Calculated properties

rock-salt LiCl in #225 was studied in r²SCAN, where its cell volume V equals 132.0 Å³ and its number of atoms in the cell equals 8.

Within r²SCAN, orthorhombic Sn₂NaI₅ in #63 is found to have a unit-cell volume of 1428 Å³, a number of formula units Z of 4 and a volume per atom of 44.63 Å³.

Within MACE-MPA-0 (machine-learned potential), cubic HfSrBaGeO₆ in #216 is found to have a cell volume V of 522.8 Å³ and a number of atoms in the cell of 40.

Within SCAN, PtSi2 in Fm-3m is found to have a cell volume V of 188.1 Å³ and a number of formula units Z of 4.

Within HSEsol, CaAl2Si2-type Mg₂BaAs₂ is found to have a unit-cell volume of 131.7 Å³ and a number of atoms in the cell of 5.

hexagonal ReTe₂ in #187 was studied in rVV10, where its volume of the conventional unit cell (9 atoms) equals 254.1 Å³.

orthorhombic PbIn₅Cu₄Ti₆ in #38 was studied in r²SCAN+rVV10, where its cell volume V (32 atoms) equals 550.2 Å³.

In2Al3P2Sb3 in R3m was studied in CAM-B3LYP, where its unit-cell volume (hexagonal axes) equals 830.2 Å³, its number of formula units Z equals 3 and its volume per atom equals 27.67 Å³.